DFT results

We ran RPA@r2SCAN on CsRbS (space group R-3m) (remark: doubtful: it includes the strain energy of another functional's geometry) and found that its formation enthalpy is -1.29 eV/atom.
We ran r²SCAN on BaCo$_2$Ge$_2$ (space group I4/mmm) and found that its formation enthalpy is -0.33 eV/atom.
When Sr2PdAg (space group Fm-3m) is calculated with MACE-MPA-0 (machine-learned potential), the formation enthalpy is -0.41 eV/atom.
We ran HSE on Na2GaF5 (space group P4/mmm) and found that its formation enthalpy is -2.75 eV/atom.